DFT results

* NO2F in C2/c: r2SCAN+rVV10 unit cell volume (16 atoms) 202.7 Å³, volume per atom 12.67 Å³
* magnesium orthogermanate in Fd-3m, cubic: PET-OMAD-S (machine-learned potential) volume of the conventional unit cell 565.6 Å³, number of atoms in the cell 56
* Lu3HfN4 in Cmmm: PET-OMAD-S (machine-learned potential) cell volume V (16 atoms) 196.5 Å³
* sinoite (disilicon dinitride oxide): r2SCAN+D4 volume of the unit cell 235.2 Å³, number of atoms in the cell 20
* CuAlSn in I4mm, tetragonal: DFT (PBEsol) unit-cell volume (6 atoms) 105.8 Å³
* K2NpO4(O2) in C2/m, monoclinic: DFT (r2SCAN) unit cell volume 340.6 Å³, number of formula units Z 2
* Sr3Mn4Ge4 in I-43m, cubic: DFT (r2SCAN) unit-cell volume (22 atoms) 497.9 Å³
* Li7Ag2N3 in R-3m, rhombohedral: PET-OMat-S (machine-learned potential) unit cell volume (hexagonal axes, Z = 3) 425.6 Å³
* MgZr5 in R-3m, rhombohedral: DFT (r2SCAN) unit-cell volume (hexagonal axes, 36 atoms) 825.8 Å³
* Ni12CuGe3 in P4/mmm: DFT (r2SCAN) unit cell volume (16 atoms) 175.5 Å³
* CoNi3Mn2 in P3m1: MACE-MPA-0 (machine-learned potential) unit-cell volume 66.78 Å³, number of formula units Z 1
* Bi2Cu7S7 in Cm: DFT (r2SCAN) volume of the unit cell (Z = 2) 605.8 Å³, volume per atom 18.93 Å³